cubic Ca$_{6}$Si$_{2}$NF (Fm$\bar{3}$m, cubic)
functional: r2SCAN + spin-orbit coupling
remark: The undoped crystal's own electrons and holes change the coefficient by 10 μV/K or more up to 10¹⁸ per cm³ at 600 K and up to 10¹⁹ at 900 K, and the second set's often at heavier doping and lower temperature too. Those values hang on the gap, and on giving electrons and holes the same relaxation time. r2SCAN usually makes a gap too narrow. HSE06 gives these bands a gap of 0.66 eV
S$_{undoped}$(300 K) with DOS scattering: -217 μV/K
S$_{undoped}$(600 K) with DOS scattering: -82 μV/K
S$_{undoped}$(900 K) with DOS scattering: -40 μV/K

In2Te2Se (Cc)
functional: HSE06 + spin-orbit coupling
S$_{undoped}$(900 K) with DOS scattering: -816 μV/K

Ba5Bi2OSe (P4/mmm)
functional: r2SCAN + spin-orbit coupling
remark: The undoped crystal's own electrons and holes change the coefficient by 10 μV/K or more up to 10¹⁸ per cm³ at 600 K and up to 10¹⁹ at 900 K, and the second set's often at heavier doping and lower temperature too. Those values hang on the gap, and on giving electrons and holes the same relaxation time. r2SCAN usually makes a gap too narrow. HSE06 gives these bands a gap of 0.44 eV
S$_{undoped}$(300 K) with DOS scattering: 129 μV/K
S$_{undoped}$(600 K) with DOS scattering: 99 μV/K
S$_{undoped}$(900 K) with DOS scattering: 101 μV/K

trigonal BaCa$_{2}$Sb$_{2}$ (P$\bar{3}$m1, trigonal)
functional: r2SCAN + spin-orbit coupling
remark: The undoped crystal's own electrons and holes change the coefficient by 10 μV/K or more up to 10¹⁸ per cm³ at 900 K, and the second set's often at heavier doping and lower temperature too. Those values hang on the gap, and on giving electrons and holes the same relaxation time. r2SCAN usually makes a gap too narrow. HSE06 gives these bands a gap of 1.62 eV
S$_{undoped}$(900 K) with DOS scattering: -650 μV/K

monoclinic LaAs$_{2}$P (Pm, monoclinic)
functional: HSE06 + spin-orbit coupling
S$_{undoped}$(300 K) with DOS scattering: 22 μV/K
S$_{undoped}$(600 K) with DOS scattering: -26 μV/K
S$_{undoped}$(900 K) with DOS scattering: -55 μV/K

trigonal Ag$_{2}$Sc$_{2}$ZrS$_{6}$ (P$\bar{3}$1m, trigonal)
functional: HSE06 + spin-orbit coupling
S$_{undoped}$(900 K) with DOS scattering: 109 μV/K

tetragonal Zr$_{2}$TiPd$_{4}$Sb$_{4}$ (I$\bar{4}$2m, tetragonal)
functional: r2SCAN + spin-orbit coupling
remark: The undoped crystal's own electrons and holes change the coefficient by 10 μV/K or more up to 10¹⁸ per cm³ at 600 K and up to 10¹⁹ at 900 K, and the second set's often at heavier doping and lower temperature too. Those values hang on the gap, and on giving electrons and holes the same relaxation time. HSE06 gives these bands a gap of 0.79 eV
S$_{undoped}$(600 K) with DOS scattering: 221 μV/K
S$_{undoped}$(900 K) with DOS scattering: 150 μV/K

monoclinic BaP$_{2}$ (P2$_{1}$/c, monoclinic)
functional: r2SCAN + spin-orbit coupling
remark: The undoped crystal's own electrons and holes change the coefficient by 10 μV/K or more up to 10¹⁸ per cm³ at 600 K and up to 10¹⁹ at 900 K, and the second set's often at heavier doping and lower temperature too. Those values hang on the gap, and on giving electrons and holes the same relaxation time. r2SCAN usually makes a gap too narrow. HSE06 gives these bands a gap of 1.12 eV
S$_{undoped}$(600 K) with DOS scattering: -587 μV/K
S$_{undoped}$(900 K) with DOS scattering: -416 μV/K

Cu4In3AlSe8 (P1)
functional: r2SCAN + spin-orbit coupling
remark: The undoped crystal's own electrons and holes change the coefficient by 10 μV/K or more up to 10¹⁹ per cm³ at 600 K and up to 10²⁰ at 900 K, and the second set's often at heavier doping and lower temperature too. Those values, of which some even have their sign reversed, hang on the gap, and on giving electrons and holes the same relaxation time. r2SCAN usually makes a gap too narrow. HSE06 gives these bands a gap of 1.01 eV
S$_{undoped}$(300 K) with DOS scattering: -452 μV/K
S$_{undoped}$(600 K) with DOS scattering: -200 μV/K
S$_{undoped}$(900 K) with DOS scattering: -126 μV/K

hexagonal TbAgPb (P6$_{3}$mc, hexagonal)
functional: r2SCAN + spin-orbit coupling
remark: The undoped crystal's own electrons and holes change the coefficient by 10 μV/K or more up to 10²⁰ per cm³ at 300 K, up to 10²⁰ at 600 K and up to 10²¹ at 900 K, and the second set's often at heavier doping and lower temperature too. Those values, of which some even have their sign reversed, hang on the overlap, and on giving electrons and holes the same relaxation time. r2SCAN can close a real gap. In the DFT code and without spin-orbit coupling, HSE06 gives these bands no gap
S$_{undoped}$(300 K) with DOS scattering: 6 μV/K
S$_{undoped}$(600 K) with DOS scattering: 16 μV/K
S$_{undoped}$(900 K) with DOS scattering: 19 μV/K

InN
functional: r2SCAN + spin-orbit coupling
remark: The undoped crystal's own electrons and holes change the coefficient by 10 μV/K or more up to 10¹⁹ per cm³ at 300 K, up to 10²⁰ at 600 K and up to 10²⁰ at 900 K, and the second set's often at heavier doping and lower temperature too. Those values, of which some even have their sign reversed, hang on the gap, and on giving electrons and holes the same relaxation time. r2SCAN usually makes a gap too narrow. HSE06 gives these bands a gap of 0.68 eV
S$_{undoped}$(300 K) with DOS scattering: -40 μV/K
S$_{undoped}$(600 K) with DOS scattering: -22 μV/K
S$_{undoped}$(900 K) with DOS scattering: -20 μV/K

SrBiS2F (P4/nmm)
functional: r2SCAN + spin-orbit coupling
remark: The undoped crystal's own electrons and holes change the coefficient by 10 μV/K or more up to 10¹⁸ per cm³ at 600 K and up to 10¹⁹ at 900 K, and the second set's often at heavier doping and lower temperature too. Those values, of which some even have their sign reversed, hang on the gap, and on giving electrons and holes the same relaxation time. r2SCAN usually makes a gap too narrow. HSE06 gives these bands a gap of 0.70 eV
S$_{undoped}$(300 K) with DOS scattering: -427 μV/K
S$_{undoped}$(600 K) with DOS scattering: -252 μV/K
S$_{undoped}$(900 K) with DOS scattering: -199 μV/K